{"compound": "In0.5Ga0.5As/In0.3125Al0.6875As on In0.375Ga0.625As(001)", "method": "HSE06 with spin–orbit coupling", "electron barrier from the first layer into the second [eV]": 0.761, "hole barrier from the first layer into the second [eV]": 0.382, "calculated first layer's gap [eV]": 0.708, "calculated second layer's gap [eV]": 1.85}
{"compound": "Zn0.8125Mg0.1875Te/AlSb on GaSb(110)", "method": "HSE06 with spin–orbit coupling", "remark": "this method failed a lab check: barrier for electrons", "electron barrier from the first layer into the second [eV]": -0.067}
{"compound": "InAs/In₀.₁₂₅Al₀.₅Ga₀.₃₇₅Sb heterojunction, coherently strained to (110)-oriented In₀.₁₈₇₅Ga₀.₈₁₂₅Sb", "method": "HSE06 with spin–orbit coupling", "electron barrier from the first layer into the second [eV]": 1.389, "hole barrier from the first layer into the second [eV]": -0.337, "calculated first layer's gap [eV]": 0.087, "calculated second layer's gap [eV]": 1.139}
{"compound": "Al₀.₆₂₅Ga₀.₃₇₅As₀.₅P₀.₃₇₅Sb₀.₁₂₅/ZnS₀.₃₁₂₅Se₀.₅₆₂₅Te₀.₁₂₅ heterojunction, coherently strained to (110)-oriented GaAs", "method": "HSE06 with spin–orbit coupling", "remark": "this method failed a lab check: barrier for electrons", "electron barrier from the first layer into the second [eV]": -0.212}
{"compound": "LaLuO₃/BaZr₀.₇₅Sn₀.₂₅O₃ heterojunction, coherently strained to (001)-oriented LaLuO₃", "method": "a dielectric-dependent hybrid with spin–orbit coupling", "remark": "this method failed a lab check: barrier for electrons", "electron barrier from the first layer into the second [eV]": -1.856}
{"compound": "Zn₀.₀₆₂₅Cd₀.₉₃₇₅Se/MgSe heterojunction, coherently strained to (001)-oriented InP", "method": "HSE06 with spin–orbit coupling", "electron barrier from the first layer into the second [eV]": 1.26, "hole barrier from the first layer into the second [eV]": 0.913, "calculated first layer's gap [eV]": 1.36, "calculated second layer's gap [eV]": 3.52}
{"compound": "In₀.₁₂₅Al₀.₈₇₅As₀.₀₆₂₅P₀.₉₃₇₅/In₀.₀₆₂₅Ga₀.₉₃₇₅P₀.₆₈₇₅Sb₀.₃₁₂₅ heterojunction, coherently strained to (001)-oriented GaAs", "method": "HSE06 with spin–orbit coupling", "electron barrier from the first layer into the second [eV]": 0.584, "hole barrier from the first layer into the second [eV]": -1.051, "calculated first layer's gap [eV]": 1.947, "calculated second layer's gap [eV]": 1.480}
{"compound": "Si₀.₉₀₆₂₅Sn₀.₀₉₃₇₅/Si₀.₅Ge₀.₅ heterojunction, coherently strained to (001)-oriented Si", "method": "HSE06 with spin–orbit coupling", "electron barrier from the first layer into the second [eV]": 0.213, "calculated first layer's gap [eV]": 0.693, "calculated second layer's gap [eV]": 0.781}